Computed values

Within DD-RSH-CAM, Mg_Sb in antimony(III) sulfide (Sb₂S₃) (No. 12) (site 4i at 0.13 0 0.49) is found to have a (1-/1+) CTL above the VBM of 0.31 eV and a (1-/1+) CTL below the CBM of 1.44 eV.

Al on Si's site in hexagonal WSi2 (P6222) was studied in HSE06, where its (1-/0) CTL above the VBM equals 0.00 eV and its (1-/0) CTL below the CBM equals 0.44 eV.

Within HSE06, V_Cl in matlockite-type strontium fluoride chloride is found to have a (0/1+) CTL above the VBM of 5.65 eV, a (0/1+) CTL below the CBM of 1.72 eV, a (1-/0) CTL above the VBM of 6.56 eV and a (1-/0) CTL below the CBM of 0.80 eV.

Zn on Cu's site in CuZn2AlSe4 (I-42m) was studied in r2SCAN with HSE06 band edges, where its (0/1+) CTL above the VBM equals 2.21 eV and its (0/1+) CTL below the CBM equals 0.02 eV.

Within r2SCAN, C_N–S_N in wurtzite aluminium nitride (No. 186) is found to have a (1+/2+) CTL above the VBM of -0.22 eV and a (0/1+) CTL above the VBM of 0.87 eV.

V_Hg in ordered Mg₀.₅Hg₀.₂₅Cd₀.₂₅S (No. 121) was studied in HSE06 (remark: further charges may be stable), where its (2+/4+) CTL above the VBM equals 0.20 eV, its (2+/4+) CTL below the CBM equals 2.39 eV, its (0/2+) CTL above the VBM equals 0.89 eV, its (0/2+) CTL below the CBM equals 1.69 eV, its (2-/0) CTL above the VBM equals 1.23 eV and its (2-/0) CTL below the CBM equals 1.35 eV.

Within DD-RSH-CAM, Hᵢ in Ba₃NF₃ (No. 11) is found to have a (1-/1+) CTL above the VBM of 2.63 eV and a (1-/1+) CTL below the CBM of 0.84 eV.

K_Ba in V₂MgAg₂BaO₈ (No. 147) was studied in r2SCAN with HSE06 band edges (remark: further charges may be stable), where its (1-/0) CTL above the VBM equals 0.89 eV and its (1-/0) CTL below the CBM equals 3.53 eV.